Simulation summary

Compound; Symmetry; Theory; Result
TiFeSi; Pnma; PBEsol; "unit cell volume (12 atoms) 153.0 Å³; volume per atom 12.75 Å³"
TiPt5P; P4/mmm; MACE-MPA-0 (machine-learned potential); "cell volume (Z = 1) 107.9 Å³; volume per atom 15.42 Å³"
LaSiGeTaO8; #119; PET-OMAD-S (machine-learned potential); "unit cell volume 295.2 Å³; number of atoms in the cell 24"
Ba2AsI; R-3m; r2SCAN; unit cell volume (hexagonal axes, Z = 3) 506.4 Å³